Na4LiCu5O6F2 in P21/m / r²SCAN+U / cell volume V 408.6 Å³ / number of atoms in the cell 36 / volume per atom 11.35 Å³
Li3BaSr2BiSb2 in No. 38 / r²SCAN+rVV10 / cell volume V (Z = 2) 536.6 Å³
Fe2Ge in No. 139 / MACE-MPA-0 (machine-learned potential) / cell volume V (6 atoms) 74.75 Å³
cubic perovskite cesium triiodogermanate / r²SCAN+rVV10 / cell volume V (5 atoms) 203.1 Å³
HAlS2 in No. 160 / DFT-PBEsol / cell volume V (hexagonal axes) 195.1 Å³ / number of atoms in the cell 12 / volume per atom 16.26 Å³
trifluorosulfonium tetrafluoroborate in No. 19 / r²SCAN+rVV10 / cell volume V (Z = 4) 520.6 Å³
LaPd2Ge2 in No. 139 / DFT (r2SCAN) / cell volume V (10 atoms) 194.6 Å³
PtZnSi in No. 216 / DFT (r2SCAN) / cell volume V (Z = 4) 195.5 Å³
Ni3Sb in No. 139 / DFT (r2SCAN) / cell volume V (8 atoms) 100.5 Å³
SrTaN2 in No. 166 / DFT (r2SCAN) / cell volume V (hexagonal axes, Z = 3) 158.1 Å³
tetrachlorostannane in No. 215 / r²SCAN+D3(BJ) (remark: doubtful: two programs disagree under rev-vdW-DF2) / cell volume V (Z = 1) 149.6 Å³
Ni2ZrAl in No. 225 / DFT (r2SCAN) / cell volume V 225.1 Å³ / number of formula units Z 4
CoAgAl2 in P-3m1 / EAM (force field) (remark: doubtful: it relaxed to a cell whose proportions differ from the given one's by over 8%) / cell volume V (Z = 1) 61.59 Å³
BaSr2Fe3O9 in P-3m1 / hybrid DFT (HSE06) / cell volume V (Z = 1) 174.1 Å³
Cd3SnTe4 in Pm-3m / DFT (r2SCAN) / cell volume V (Z = 1) 231.6 Å³ / volume per atom 28.96 Å³
Hg3SeTe2 in No. 186 / Stillinger-Weber (force field) / cell volume V 381.3 Å³ / number of formula units Z 2 / volume per atom 31.77 Å³
Ni2Si3 in P63/mmc / DFT (LDA) / cell volume V (Z = 2) 124.8 Å³
GaAlN2 in No. 115 / PET-MAD-S 1.6+D3(BJ) (machine-learned potential) / cell volume V 86.44 Å³ / number of formula units Z 2 / volume per atom 10.80 Å³
VS2 in Pa-3 / MACE-MPA-0 (machine-learned potential) / cell volume V 193.1 Å³ / number of atoms in the cell 12 / volume per atom 16.09 Å³
Pd3AuGa4 in No. 146 / DFT-PBE / cell volume V (hexagonal axes) 378.5 Å³ / number of atoms in the cell 24
Rb5ZnGeBr3 in No. 123 / DFT (r2SCAN) / cell volume V (Z = 4) 1709 Å³
awaruite (Ni3Fe) / DFT-PBE / cell volume V (Z = 1) 44.49 Å³
Cs2Pd2PtSe4 in No. 69 / DFT-PBEsol / cell volume V 1022 Å³ / number of atoms in the cell 36
Al2NP in No. 160 / PET-OMAD-S (machine-learned potential) / cell volume V (hexagonal axes) 179.3 Å³ / number of atoms in the cell 12
In3GaTe4 in No. 156 / rev-vdW-DF2 / cell volume V (8 atoms) 277.5 Å³
chromium monogermanide in No. 198 / DFT (r2SCAN) / cell volume V 117.4 Å³ / number of formula units Z 4
BaSrTi2O6 in Fm-3m / r²SCAN+D3(BJ)-ATM / cell volume V 490.7 Å³ / number of atoms in the cell 40
Ca2HgI4 in No. 166 / r²SCAN+rVV10 / cell volume V (hexagonal axes, Z = 3) 847.7 Å³
AsSe2 in C2/m / MACE-MPA-0+D3(BJ) (machine-learned potential) / cell volume V (Z = 8) 623.9 Å³
SnSiO4 in No. 31 / PET-OMat-S (machine-learned potential) / cell volume V (12 atoms) 122.8 Å³
RaScF5 in No. 63 / DFT (r2SCAN) / cell volume V (Z = 4) 400.4 Å³
Cs2MgO2 in Ibam / hybrid DFT (HSE06) / cell volume V 469.6 Å³ / number of atoms in the cell 20